First-principles data

formula, symmetry, theory, result
Ti₂TaC₂As₂, P3̄m1, DFT-r2SCAN, volume of the conventional unit cell 95.55 Å³; number of atoms in the cell 7
Ga₄AlAs₅, Cm, SevenNet-0+D3(BJ) (machine-learned potential), conventional cell volume 457.4 Å³; number of formula units Z 2
SrSnZr2O6, P4/mmm, DFT-r2SCAN, cell volume V (Z = 1) 142.7 Å³
MgSO, R3, DFT-PBE, "volume of the conventional unit cell (hexagonal axes, 36 atoms) 497.2 Å³"